When Mo on In's site in InGaAsP (space group R3m) is calculated with the study of a defect in HSE06 (with r²SCAN+rVV10's lattice and size correction), the HSE06 donor ionization energy is 0.21 eV and the deepest defect energy level above the VBM or below the CBM, whichever is closer (DFT-HSE06) is 0.21 eV.

When Cs2HPO3 (space group Pnma) is calculated with DFT-r2SCAN, the electric field gradient (EFG) Vzz at hydrogen nuclei is 1.54 ×10²¹ V/m², the quadrupole asymmetry parameter for hydrogen is 0.01, the absolute value of eQV_zz/h at the hydrogen nucleus is 0.107 MHz, the highest NQR transition frequency for H is 0.080 MHz, the electric field gradient (EFG) Vzz at phosphorus nuclei is 2.85 ×10²¹ V/m² and the quadrupole asymmetry parameter for phosphorus is 0.08.

We ran DFT-r2SCAN on wurtzite MgSe (space group P63mc) and found that its electronic band gap at 300 K from the r2SCAN+rVV10 functional is 2.93 eV. As measured, MgSe (zincblende, F-43m) has a band gap of 4.0 eV.

We ran r²SCAN+rVV10 on Al–Ti–Te–O glass (27.3 at.% Al, 5.7 at.% Ti, 4.9 at.% Te and 62.1 at.% O) (remark: a learned potential made the glass) and found that its density is 3.712 g/cm³, its modulus of elasticity in tension is 127.950 GPa, its cation coordination number (mean) is 4.708, its average bond length is 1.853 Å and its energy of formation is -2.915 eV atom⁻¹.

We ran DFT-r2SCAN on LuF3 (space group P-3m1) and found that its valence-band separation Ev1 − Ev2 is 0.33 eV.

When the point defect Li_{i} in CuIn2AsS2 (space group I-4m2) is calculated with the study of a defect (r²SCAN, against HSE06's band edges), the defect formation enthalpy at mid-gap EF under the growth conditions most favourable to the defect is 0.74 eV and the energy to form the interstitial from its elemental reservoir at a mid-gap Fermi level is -1.23 eV.

When In2TiO5 (space group Cmcm) is calculated with HISS, the theoretical Eg^dir is 5.398 eV.

We ran DFT-r2SCAN on ZnAl2S4 (space group Pm) and found that its per-atom electron population of the occupied Zn(3d) states is 10, its normalized first moment of the occupied Zn 3d projected density of states about the VBM is -7.25 eV, its per-atom electron population of the occupied Al(3p) states is 1.6, its per-atom electron population of the occupied S(3p) states is 4.9 and its normalized first moment of the occupied S 3p projected density of states about the VBM is -3.24 eV.

When Sm2As4O9 (space group P-1) (element: As) is calculated with DFT-r2SCAN, the mean screening shift of the As 3d5/2 core level is 1.69 eV.

When Au6InSn (space group P4/mmm) is calculated with DFT-r2SCAN, the plasma frequency ωp is 6.44 eV, the root-mean-square Fermi velocity is 9.93 ×10⁵ m/s, the resistivity–mean free path product (ρλ) is 12.4 ×10⁻¹⁶ Ω m², the minimum unscreened plasma frequency is 5.91 eV, the highest plasma frequency ωp in any direction is 6.70 eV and the ρ0λ along the best axis is 11.6 ×10⁻¹⁶ Ω m².

We ran r²SCAN0 on NbI5 (space group P-1) (at the r2SCAN+rVV10 geometry) and found that its theoretical band gap is 2.09 eV. Experiment gives NbI5 (phase not stated) a band gap of 1.0 eV.

When ordered In0.8Al0.2P0.8As0.2 (space group Imm2) (under biaxial strain of -1.5% in the (010) plane) is calculated with DFT-HSE06, the lowest Γ-point phonon frequency excluding acoustic modes (imaginary reported as negative) is 53.50 cm⁻¹.

We ran DFT-r2SCAN on SrMgP2O7 (space group P21/c) (at 600 K) and found that its 50% thermal conductivity accumulation frequency at 100 nm grain size is 65 cm⁻¹ and its 90% thermal conductivity accumulation frequency at 100 nm grain size is 302 cm⁻¹.

When C13H11FeNO (space group P-1) is calculated with r²SCAN+rVV10 shifted to the HSE06 gap, the refractive index at 589 nm in a direction 35° from the a axis is 1.77, the refractive index (589 nm, 45° from c) is 1.82 and the 589 nm refractive index along an indicatrix axis inclined at 28° to b is 1.92.

We ran DFT-r2SCAN on Hf2Pt3Ag (space group P4mm) and found that its mean net atomic charge of Hf from Bader analysis is 1.90 e, its mean net atomic charge of Pt from Bader analysis is -1.14 e and its mean net atomic charge of Ag from Bader analysis is -0.37 e.

We ran DFT-HSE06 on InAl4N5 (space group P21) and found that its total magnetic moment per atom is 0.00 μB/atom.

When Hf3CuZn2 (space group P4/mmm) is calculated with DFT-r2SCAN, the 5d-projected local density of states at the Fermi level per eV per hafnium atom is 1.23, the 3d-projected local density of states at the Fermi level per eV per copper atom is 0.31 and the 3d-projected local density of states at the Fermi level per eV per zinc atom is 0.017.

When LaCrC (space group P4/nmm) is calculated with r²SCAN+rVV10, the electric field gradient (EFG) Vzz at lanthanum nuclei is -19.1 ×10²¹ V/m², the quadrupole asymmetry parameter for lanthanum is 0.00, the absolute value of eQV_zz/h at the lanthanum nucleus is 95.3 MHz, the highest NQR transition frequency for La is 20.4 MHz, the electric field gradient (EFG) Vzz at chromium nuclei is 1.91 ×10²¹ V/m² and the quadrupole asymmetry parameter for chromium is 0.00.

When ordered In0.5Ga0.5SeI (space group Cm) (under biaxial strain of +1.5% in the (010) plane) is calculated with PET-OMat-S+D3(BJ) (machine-learned potential), the lowest Γ-point phonon frequency excluding acoustic modes (imaginary reported as negative) is 26.69 cm⁻¹.

When Ta2Se9 (space group P-1) is calculated with r²SCAN+rVV10, the shear modulus μ is 12 GPa and the modulus of elasticity in tension is 31 GPa.

We ran r²SCAN+U on Ca2MnSbO6 (space group P21/m) and found that its effective hole mass along the crystallographic c axis is 1.6 m_e, its m*h,b is 6.1 m_e and its hole effective mass along a* is 37 m_e.

When the point defect Er_{i} in ErCuS2 (space group Pnma) is calculated with r²SCAN with HSE06 band edges (remark: 4f levels left out), the (3+/2+) thermodynamic transition level above the valence band edge is 1.71 eV, the (3+/2+) thermodynamic transition level below the conduction band edge is 0.95 eV, the (2+/+) thermodynamic transition level above the valence band edge is 2.08 eV, the (2+/+) thermodynamic transition level below the conduction band edge is 0.58 eV, the (+/0) thermodynamic transition level above the valence band edge is 2.50 eV and the (+/0) thermodynamic transition level below the conduction band edge is 0.16 eV.

When rock-salt NaI is calculated with DFT-HSE06, the theoretical lowest direct bandgap is 4.78 eV, the theoretical band gap including spin-orbit coupling is 4.42 eV and the theoretical minimum vertical band gap in the presence of SOC is 4.42 eV. In experiments on NaI (Fm-3m), the band gap is 5.96 eV (from Wannier series limit, n=1 and 2 lines, optical exciton series) and the band gap is 5.89 eV.

When Ti4MnFe3 (space group P4/mmm) is calculated with DFT-r2SCAN, the total magnetic moment per atom is 0.00 μB/atom.

We ran DFT-HSE06 on NiSn4 (space group I4/mmm) (under biaxial strain of +2.4% in the (001) plane) (remark: without LO-TO splitting) and found that its maximum zone-center phonon frequency (no LO-TO splitting) is 161 cm⁻¹.

We ran r²SCAN with HSE06 band edges on the ZrSi–ZnTe(001) interface (remark: this method failed a lab check: a barrier's change between two contacts on one III–V crystal; this method failed a lab check: a barrier's change between two nitrides or other such compounds on Si or Ge) and found that its electron injection barrier is 1.34 eV and its hole injection barrier is 0.621 eV.

We ran DFT-HSE06 on Li2CeUF8 (space group I-4) and found that its theoretical band gap is 2.64 eV.

We ran DFT-r2SCAN on NaCuAsO4 (space group P21/c) and found that its energy separation to the next valence band of the same spin is 0.00 eV.

We ran DFT-r2SCAN on Fe3Pt4Ag (space group P4/mmm) and found that its reflectivity (450 nm) is 59 %, its reflectivity (550 nm) is 61 %, its reflectivity (633 nm) is 59 % and its reflectivity (650 nm) is 59 %.

We ran r²SCAN+rVV10 on the point defect Ir_{Rh} in CrFeRh4Ga2 (space group P4/mmm) (site fraction 1/16) and found that its density of electronic states g(E) within roughly 0.4 eV on either side of the Fermi level is 0.450 states/eV per atom, its degree of spin polarisation around EF is 46.97 %, its total magnetization of the cell is 32.06 Bohr magnetons and its largest single-site spin moment (m_max) is 3.454 Bohr magnetons.

When hole carriers in Ca4Bi2Te (space group I-42d) is calculated with r²SCAN + spin-orbit coupling (remark: The undoped crystal's own electrons and holes change the coefficient by 10 μV/K or more up to 10¹⁸ per cm³ at 900 K, and the second set's often at heavier doping and lower temperature too. Those values hang on the gap, and on giving electrons and holes the same relaxation time. r2SCAN usually makes a gap too narrow. HSE06 gives these bands a gap of 1.19 eV), the maximum PF/τ at 300 K with a Seebeck coefficient of at least 100 μV/K in magnitude is 2.8 ×10¹⁰ W/(m K² s).

We ran HSE06 + spin-orbit coupling on electrons in Sr2CaTeO6 (space group P21/c) and found that its Seebeck coefficient (1e+18 cm⁻³ doping, 900 K) is -549 μV/K, its Seebeck coefficient (1e+19 cm⁻³ doping, 900 K) is -352 μV/K, its Seebeck coefficient (1e+20 cm⁻³ doping, 900 K) is -171 μV/K and its Seebeck coefficient (1e+21 cm⁻³ doping, 900 K) is -81 μV/K.